Simulation summary

When MoPAs (space group C2/m) is calculated with r²SCAN, the unit cell volume is 188.7 Å³, the number of atoms in the cell is 12 and the volume per atom is 15.72 Å³. We ran r²SCAN on TaNbB2 (space group #123) and found that its unit cell volume is 48.58 Å³ and its number of formula units Z is 1. When CsRb3Zn2Sn2 (space group #6) is calculated with GGA-PBEsol, the unit cell volume is 312.1 Å³ and the number of atoms in the cell is 8. When Ca3Ga2As2S2 (space group #194) is calculated with r²SCAN, the unit cell volume (Z = 2) is 413.5 Å³ and the volume per atom is 22.97 Å³. When GeSi3O8 (space group C2) is calculated with rigid-ion Morse (force field), the unit cell volume is 347.7 Å³ and the number of atoms in the cell is 24. When Pt2Rh3O6 (space group #164) is calculated with r²SCAN+D4, the unit cell volume (Z = 1) is 128.2 Å³. When InB2AsBi2 (space group #8) is calculated with PET-OMAD-S (machine-learned potential), the unit cell volume (12 atoms) is 263.8 Å³. We ran r²SCAN+U on Pb4Fe3O8Cl (space group #127) and found that its unit cell volume (Z = 2) is 472.6 Å³. We ran HSE on Cu2CdZnO4 (space group #121) and found that its unit cell volume is 177.8 Å³, its number of formula units Z is 2 and its volume per atom is 11.12 Å³. When InN (space group F-43m) is calculated with WC, the unit cell volume is 127.2 Å³ and the number of atoms in the cell is 8. When Ni7Si (space group #225) is calculated with r²SCAN, the unit cell volume is 335.7 Å³ and the number of atoms in the cell is 32. When Er2ScInO (space group #123) is calculated with HSE (remark: doubtful), the unit cell volume (5 atoms) is 99.85 Å³.